Simulation summary

formula; space group; system; theory; remark; result
tetragonal Sc5Mg2Ir2Au; P4/mbm; -; r²SCAN; -; "CIELAB lightness 78; CIELAB a* 1; colour coordinate b* 7; C* (CIELAB color) 7"
tetragonal YNi2Sb2; P4/nmm; -; r²SCAN; -; "yttrium 4d occupation number per atom 2.2; yttrium 4d band centre (filled states only, Fermi level at zero) -2.73 eV; nickel 3d occupation number per atom 9.0; nickel 3d band centre (filled states only, Fermi level at zero) -2.09 eV; antimony 5s occupation number per atom 1.6; antimony 5s band centre (filled states only, Fermi level at zero) -10.33 eV"
orthorhombic PaFe2B6; Immm; -; r²SCAN; -; "absorptive part of the interband relative permittivity at 3 eV 11; absorptive part of the interband relative permittivity at 5 eV 9.9"
4H-SiC; P6_3mc; Nb_{C}, Wyckoff position 2a (0, 0, 0.19); DD-RSH-CAM; -; "(1+/2+) thermodynamic transition level above the valence band edge 1.54 eV; (1+/2+) thermodynamic transition level below the conduction band edge 1.81 eV; (0/1+) thermodynamic transition level above the valence band edge 2.57 eV; (0/1+) thermodynamic transition level below the conduction band edge 0.79 eV; (1-/0) thermodynamic transition level above the valence band edge 2.77 eV; (1-/0) thermodynamic transition level below the conduction band edge 0.58 eV"
thortveitite (Sc2Si2O7); C2/m; -1.2% biaxial strain in the (001) plane; PBEsol; without LO-TO splitting; highest optical phonon frequency at Γ 1145 cm-1
Ca2SiF8; C2/m; -; SCAN+rVV10; -; calculated band gap Eg 8.07 eV
La2ScRh4P3; P-4m2; -; r²SCAN; -; "intensity reflection coefficient at 450 nm 49 %; intensity reflection coefficient at 550 nm 44 %; intensity reflection coefficient at 633 nm 43 %; intensity reflection coefficient at 650 nm 43 %"
tetragonal In5NAs4; I4/mmm; -; LDA; -; electronic DOS in a window of about ±0.2 eV centered on the Fermi energy 0.461 states/eV per atom
cubic LiNbOsGe; F-43m; -; HSE06; -; "calculated Eg (direct) 2.04 eV; calculated Eg^SOC 0.85 eV; calculated direct gap Eg,dir with spin-orbit coupling included 1.87 eV"
monoclinic ordered MgSiAs1.5P0.5; C2; Nb_{Si}; HSE06; -; "(0/1+) thermodynamic transition level above the valence band edge 0.68 eV; (0/1+) thermodynamic transition level below the conduction band edge 1.15 eV; (1-/0) thermodynamic transition level above the valence band edge 1.62 eV; (1-/0) thermodynamic transition level below the conduction band edge 0.21 eV"
LuSi contact to Si (100), with segregated Al; -; -; r2SCAN with HSE06 band edges; this method failed its lab check; "electron Schottky barrier 0.30 eV; hole Schottky barrier 0.82 eV"
SrCaLa2Se4; P2/m; -; r2SCAN+rVV10; -; "single-crystal elastic constant C11 107 GPa; single-crystal elastic constant C12 31.4 GPa; single-crystal elastic constant C13 46.8 GPa; single-crystal elastic constant C22 106 GPa; single-crystal elastic constant C23 46.9 GPa; single-crystal elastic constant C33 90.8 GPa"
trigonal NiIrF6; P-31c; -; r²SCAN; -; magnetic moment 0.38 μB/atom
cubic ZrO2 (110) on a tetragonal K2PdCl4 (201) substrate; -; -; r2SCAN+rVV10 with HSE06 band edges; -; "barrier height for holes going from ZrO2 to K2PdCl4 0.40 eV; barrier height for electrons going from K2PdCl4 to ZrO2 2.35 eV"
orthorhombic YSeI; Pmmn; -; HSE06+D3; -; "length of lattice vector a 4.226 Å; b-axis lattice constant 5.612 Å; unit cell dimension c 9.191 Å; ρ 4.492 g/cm³; mean nearest-neighbour distance 2.895 Å; shortest I–X distance (X in the first shell) 3.027 Å"
Fe6Ge5; C2/m; -; r²SCAN; -; "iron 3d occupation number per atom 6.9; iron 3d band centre (filled states only, Fermi level at zero) -2.68 eV; germanium 4s occupation number per atom 1.5; germanium 4s band centre (filled states only, Fermi level at zero) -9.41 eV; germanium 4p occupation number per atom 3.0; germanium 4p band centre (filled states only, Fermi level at zero) -4.28 eV"
hexagonal PrRu3B2; P6/mmm; -; r²SCAN; -; "superconducting energy gap in the absence of 4f moments 0.44 meV; relative width of the SC gap distribution (4f moments ignored) 98 %; London penetration length excluding 4f moments 55 nm; ξ (no 4f moments) 130 nm; phonon-enhanced Sommerfeld coefficient 14 mJ/(K² mol of formula units); DOS at EF summed over both spin channels 0.59 per eV per atom"
glassy GeO2; -; Nb_{Ge}, site average; HSE06; "this method missed its lab check; a learned potential made the glass"; "0 → +1 charge transition level above the valence band top, atoms fixed in the relaxed structure of charge state 0 3.16 eV; energy separation from the vertical 0 → +1 level up to the conduction band edge 2.06 eV; -1 → 0 charge transition level above the valence band top, atoms fixed in the relaxed structure of charge state -1 3.00 eV; energy separation from the vertical -1 → 0 level up to the conduction band edge 2.23 eV"
tetragonal Rh2TaGe; I4/mmm; -; r²SCAN; -; absorptive part ε2 of the interband dielectric function averaged from 800 to 2500 nm 27
NdRh2Si2; I4/mmm; (001) surface, ending in Si over 2 Rh; r²SCAN; -; work function 4.71 eV
rhombohedral La8Rh3IrAu4; R-3m; -; r²SCAN; -; "σ_abs/V for a small spherical nanoparticle in water at λ = 400–700 nm 18 μm²/μm³; σ_abs/V for a small spherical nanoparticle in water at λ = 700–1350 nm 5.0 μm²/μm³"
Cu3SbTeS3; R3m; -; r²SCAN; -; V/N 21.3 Å³/atom
monoclinic Cu2NiF8; P2_1/c; -; r2SCAN+U; -; "electric field gradient Vzz at Cu -25.5 ×10²¹ V/m²; EFG asymmetry parameter η at the Cu site 0.05; absolute value of the nuclear quadrupole coupling constant of copper 136 MHz; position of the highest-frequency peak in the copper NQR spectrum 67.9 MHz; electric field gradient Vzz at Ni -2.48 ×10²¹ V/m²; EFG asymmetry parameter η at the Ni site 0.21"
tetragonal ZrRh5Ga4; P4/mmm; -; r²SCAN; -; "single-crystal elastic constant C11 309 GPa; single-crystal elastic constant C12 145 GPa; single-crystal elastic constant C13 151 GPa; single-crystal elastic constant C33 330 GPa; single-crystal elastic constant C44 81.0 GPa; single-crystal elastic constant C66 77.5 GPa"